DFT results

Calculations on InTe (indium monotelluride) [Fm-3m] with DFT-LDA yield a unit cell volume of 224.5 Å³ and a number of formula units Z of 4. Calculations on Ag2SrGeS2Se2 [C2] with r2SCAN meta-GGA yield a volume of the conventional unit cell of 387.2 Å³ and a number of formula units Z of 2. Calculations on Sn4PtTe2 [P-3m1] with r2SCAN meta-GGA yield a unit cell volume (7 atoms) of 197.8 Å³. With DFT (PBEsol), we obtain for AlGa2N2Sb [Imm2] a unit-cell volume of 204.5 Å³, a number of atoms in the cell of 12 and a volume per atom of 17.04 Å³. Calculations on PdCuAg2Cl6 [P1] with r²SCAN+U+rVV10 yield a volume of the conventional unit cell of 223.6 Å³ and a number of formula units Z of 1. Calculations on CuRh4Sc5 [P4/mmm] with SG4 yield a unit cell volume (Z = 1) of 163.7 Å³. Calculations on cotunnite-type manganese difluoride with r2SCAN meta-GGA (remark: not the ground state) yield a cell volume V (12 atoms) of 129.0 Å³. Calculations on Mg6Hg3SeS5Te3 [P31m] with HSE06 hybrid DFT yield a unit cell volume (18 atoms) of 489.2 Å³. With r2SCAN meta-GGA, we obtain for Co3SnGe2 [P6/mmm] a unit cell volume (6 atoms) of 85.86 Å³. With r²SCAN+rVV10, we obtain for NbHgCs2Br6 [R-3m] a unit cell volume (hexagonal axes) of 2544 Å³ and a number of formula units Z of 6. With MACE-MPA-0 (machine-learned potential), we obtain for LuNi2B2C (lutetium nickel borocarbide) [I4/mmm] a conventional cell volume (Z = 2) of 126.2 Å³. Calculations on Ru4LaCe [F-43m] with DFT (PBEsol) yield a cell volume V (24 atoms) of 426.0 Å³ and a volume per atom of 17.75 Å³. With CHGNet 0.3.0 (machine-learned potential), we obtain for CaSr3Se4 [Pm-3m] a volume of the conventional unit cell of 243.3 Å³ and a number of atoms in the cell of 8. Calculations on Ag2S4O13 [C2] with r²SCAN+rVV10 yield a conventional cell volume of 522.1 Å³ and a number of formula units Z of 2. With MACE-MPA-0 (machine-learned potential), we obtain for thorium brannerite (ThTi2O6) a conventional cell volume (18 atoms) of 237.9 Å³ and a volume per atom of 13.22 Å³. With PET-OMAD-S (machine-learned potential), we obtain for Sn2STe [Pmc2_1] a unit cell volume of 221.1 Å³ and a number of formula units Z of 2. With HSE06 hybrid DFT, we obtain for Ba4PBiO [I4mm] a volume of the conventional unit cell of 489.1 Å³ and a number of formula units Z of 2. Calculations on Sn7Fe5 [I4mm] with r2SCAN meta-GGA yield a unit cell volume of 468.0 Å³ and a number of formula units Z of 2. With DFT (PBEsol), we obtain for ScP2 [P6/mmm] a unit cell volume (3 atoms) of 48.42 Å³. With r2SCAN meta-GGA, we obtain for ZnY2Ca [P4/mmm] a unit cell volume of 121.1 Å³ and a number of atoms in the cell of 4. Calculations on Al16Ni3La4 [P4/mmm] with r2SCAN meta-GGA yield a unit cell volume of 437.0 Å³ and a number of formula units Z of 1. Calculations on Mn2CoB2 [Cmmm] with DFT (PBEsol) yield a unit cell volume (10 atoms) of 86.10 Å³ and a volume per atom of 8.610 Å³. Calculations on Al3InN4 [Pmm2] with DFT-LDA yield a unit cell volume (8 atoms) of 90.59 Å³ and a volume per atom of 11.32 Å³. Calculations on GeSi2C2Sn [P3m1] with DFT (PBEsol) yield a unit cell volume of 92.02 Å³, a number of formula units Z of 1 and a volume per atom of 15.34 Å³. Calculations on β-AuTi3 with PET-MAD-S 1.6 (machine-learned potential) yield a unit cell volume of 132.8 Å³ and a number of atoms in the cell of 8. With r²SCAN+SOC, we obtain for Al2GaInN4 [Pmm2] a unit cell volume (8 atoms) of 94.37 Å³. With MACE-MPA-0 (machine-learned potential), we obtain for Ta6FeP2 [P-62m] a unit cell volume of 139.2 Å³ and a number of atoms in the cell of 9. Calculations on Mg6S3SeTe2 [Cm] with DFT (PBEsol) yield a unit cell volume of 632.2 Å³ and a number of formula units Z of 2. Calculations on Ru3Fe2Mo [R-3m] with r2SCAN meta-GGA yield a volume of the unit cell (hexagonal axes) of 486.0 Å³ and a number of atoms in the cell of 36. With r2SCAN meta-GGA, we obtain for GaTi4MgC2 [P-6m2] a unit cell volume of 116.2 Å³ and a number of atoms in the cell of 8. With r2SCAN meta-GGA, we obtain for TaCo2Te2 [P2_1/m] a unit cell volume (Z = 2) of 209.3 Å³ and a volume per atom of 20.93 Å³. With r²SCAN+D3(BJ), we obtain for Zn5S4Te [I-4m2] a unit cell volume of 417.4 Å³ and a number of formula units Z of 2.